Crystal & Space group & Functional & Shortest V–Ir bond length [angstrom] & Shortest Nb–Ir bond length [angstrom] \\
\hline
monoclinic Ir$_{4}$VNb$_{3}$ & P2/m & r2SCAN meta-GGA & 2.69 & 2.74 \\